formula & symmetry & system & theory & remark & result \\
\hline
CaSnO3 & Pnma & neutral O vacancy, site 8d at 0.2 0.55 0.7, O-rich & DFT-r2SCAN & - & energy of formation 4.8 eV \\
Nb2AuC & R-3m & - & DFT-r2SCAN & - & shortest Nb–C distance 2.18 Å; shortest Nb–Au distance 2.93 Å \\
hexagonal Mn$_3$Ge & - & isolated Ag solute atom & DFT-r2SCAN & it replaces Ge & dissolution enthalpy under solute-saturated conditions 0.72 eV; solute-induced volume change 14.3 Å³ per solute atom \\
TiNb$_4$Mo$_5$ & P4/mmm & - & r²SCAN+rVV10 & - & calculated band gap E$_g$ 0.0 eV \\
Cs$_2$B$_{12}$I$_{12}$ & R-3 & - & DFT-r2SCAN & - & r2SCAN band gap without spin-orbit coupling 2.04 eV \\
LiPbCrCl$_6$ & P-31c & - & DFT-HSE06 & - & maximum magnitude of the atomic-sphere moment μ(Cr) 2.77 μB \\
Sn(SO$_4$)$_2$ & P2$_1$/c & - & DFT-r2SCAN & - & modulus of rigidity (G) 29.5 GPa; Young's modulus of elasticity 74.5 GPa; Poisson ratio 0.26; density 3.55 g cm⁻³; bulk modulus (K) 52.4 GPa; universal anisotropy 3.4 \\
Al1 La3 S7 Zn1 & P63, #173 & holes in the valence band & r²SCAN with spin–orbit coupling & - & Seebeck coefficient α for a doping density of 1e+18/cm³ at 600 K 661 μV/K; Seebeck coefficient α for a doping density of 1e+19/cm³ at 600 K 464 μV/K; Seebeck coefficient α for a doping density of 1e+20/cm³ at 600 K 271 μV/K; Seebeck coefficient α for a doping density of 1e+21/cm³ at 600 K 106 μV/K \\
NiIr$_4$Ga$_3$ & I4/mmm & - & DFT-r2SCAN & - & total magnetic moment per atom 0.2 μ_B/atom \\
Y$_3$Zn$_2$Al$_4$ & C2/m & - & DFT-r2SCAN & - & interband contribution to ε$_2$ at 0.5 eV 36; interband contribution to ε$_2$ at 0.75 eV 25; interband contribution to ε$_2$ at 1 eV 21; interband contribution to ε$_2$ at 1.25 eV 26; interband contribution to ε$_2$ at 1.5 eV 20; interband contribution to ε$_2$ at 2 eV 13 \\
Cd$_4$Zn$_2$Se$_2$Te$_3$S & P1 & under biaxial strain of +2% in the (100) plane & DFT (LDA) & - & calculated minimum vertical band gap 0.445 eV \\
CeSSe2 & P21/m, #11 & 300 K & r²SCAN+rVV10 & - & wavenumber below which modes carry 50% of the heat in a polycrystal with 100 nm grains 48 cm-1; wavenumber below which modes carry 90% of the heat in a polycrystal with 100 nm grains 136 cm-1 \\
AgGa$_3$AsPSe$_2$ & Pmm2 & m/n superlattice, m = 1, n = 1 & DFT-HSE06 & - & mean P–neighbor distance (4 nearest neighbors) 2.383 Å \\
KNaS & Pnma & Ba$_{\mathrm{K}}$ & DFT-HSE06 & further charges may be stable & (+1/0) CTL above the VBM 3.54 eV; (+1/0) CTL below the CBM 0.07 eV \\
LaMoO$_5$ & P2$_1$/c & free holes & r²SCAN with spin–orbit coupling & The holes are so heavy that they may hop rather than move in bands, which the calculation assumes & peak relaxation-time-normalized power factor at 300 K 3.5 ×10¹⁰ W/(m K² s); peak relaxation-time-normalized power factor at 600 K 2.0 ×10¹⁰ W/(m K² s); peak relaxation-time-normalized power factor at 900 K 1.4 ×10¹⁰ W/(m K² s) \\
NaLiThS$_3$ & P2$_1$/m & - & r²SCAN with spin–orbit coupling & - & energy separation of the spin-split valence bands 0.00 meV; spin-splitting coefficient α$_{VB}$ 0.00 eV Å; spin splitting Δ$_{CB}$ 0.00 meV; linear spin-splitting coefficient of the conduction band 0.00 eV Å \\
Fd-3m Si(100)/Fm-3m PbSe(100) heterointerface & - & - & r²SCAN+rVV10 with HSE06 band edges & - & valence band offset E$_v$(Si) − E$_v$(PbSe) -0.291 eV \\
TlOsTaO6 & Cm & - & DFT-r2SCAN & - & paramagnetic Curie temperature θ$_p$ -192 K \\
Mg3Mn2N4 & P1 & - & DFT-r2SCAN & - & total magnetic moment per atom 0.0 μ_B/atom \\
CaSiN$_2$ & Pna2$_1$ & (110) facet & DFT-r2SCAN & may be polar & specific surface energy 1.7 J m⁻² \\
Sr$_2$ZrTiO$_6$ & P2$_1$/c & - & rigid-ion Morse (force field) & - & Voigt–Reuss–Hill shear modulus 77.66 GPa; aggregate Young's modulus Y (VRH) 200.6 GPa; ν$_H$ 0.291; aggregate compressional wave velocity V$_P$ 7.117 km/s; v$_t$ (polycrystal) 3.862 km/s; Debye temperature Θ$_D$ from the average sound velocity 544.4 K \\
zinc blende ZnSe & F-43m & Se$_{\mathrm{Zn}}$ & DFT-HSE06 & - & ZPL energy for electron capture by the +1 charge state 1.77 eV; reorganization energy for electron capture by the q = +1 defect 0.50 eV; mean phonon energy E$_{ph}$ for capture of an electron by the +1 charge state 23 meV; classical energy barrier to non-radiative electron capture by the defect in charge state +1 0.82 eV; emission peak energy for radiative electron capture in charge state +1 1.27 eV; emission bandwidth at 300 K for electron capture by a center of charge +1 0.39 eV \\
IrPd$_2$Al$_2$ & Cmmm & - & DFT-r2SCAN & - & R(450 nm) 46 %; R(550 nm) 50 %; R(633 nm) 52 %; R(650 nm) 53 % \\
Zn$_{13}$Al$_{16}$ & I-43m & - & DFT-r2SCAN & metallic, and in good metals electrons carry most of the heat & bulk-to-shear modulus ratio 3.30; longitudinal sound velocity 4.97 km/s; v$_t$ 2.31 km/s; average elastic wave velocity v$_m$ 2.60 km/s; Debye temperature 308 K; minimal lattice thermal conductivity (k$_{min}$) 0.84 W m⁻¹ K⁻¹ \\